First-principles data

Crystal; Space group; Theory; Tc (μ* = 0.10) [K]; Tc (μ* = 0.16) [K]
In1 Ni1 Th1; P-62m; r²SCAN; 0.52; 0.00